HSE06 gives substitutional Sb on the Sn site in Zn$_{2}$SnSe$_{4}$ (No. 121) (1 in 5) a ΔE$_{sub}$ of 1.54 eV. a dielectric-dependent hybrid + SOC gives KTa0.5Nb0.5O3/CaZrO3 on SrZrO3(001) (remark: this method failed a lab check: barrier for electrons) a conduction-band offset (second layer minus the first layer) of 2.28 eV.